Calculated properties

crystal, space group, method, DMFT-calculated visible light transmission (VLT) through a 10 nm metal layer [%], Eg from paramagnetic DMFT optics [eV], optical spectral weight ratio SW_DMFT/SW_band (0.5 eV cutoff) [%], absorption coefficient at a wavelength of 5000 nm from dynamical mean-field theory [per μm], reflectance at a wavelength of 5000 nm from dynamical mean-field theory [%], DMFT solar absorptance of a flat surface [%]
Hf2FeAl3, R-3m, r²SCAN+DMFT at 600 K with a fixed double counting, 23, 0.0, 89, 30.5, 87, 43.3